Computed values

Ba2 O6 Pd1 Ru1 (I4/m); DFT-r2SCAN; mean Bader basin volume (Ba): 21.8 Å³; mean Bader basin volume (Pd): 14.4 Å³; mean Bader basin volume (Ru): 9.4 Å³; mean Bader basin volume (O): 12.1 Å³